Simulation summary

According to PBEsol, RbKCd2F6 in Fm-3m, cubic has a volume of the unit cell of 678.0 Å³ and a number of formula units Z of 4. According to rVV10, HfTiSnPtSe8 in P2/m has a cell volume V of 294.4 Å³, a number of atoms in the cell of 12 and a volume per atom of 24.53 Å³.